BaPdSb (I41md) was studied in r2SCAN+rVV10, where its density of states at the Fermi energy equals 0.53 per eV per atom. Sr₂YGeSe₅ (Cmc2₁) was studied in r2SCAN+rVV10, where its density of states at the Fermi energy equals 0.045 per eV per atom. Sc₂Ga₂Al₃ (C2/m) was studied in r²SCAN, where its density of states at the Fermi energy equals 0.45 per eV per atom. Within r²SCAN, LaYPd₄ (Cmcm) is found to have a density of states at the Fermi energy of 0.28 per eV per atom.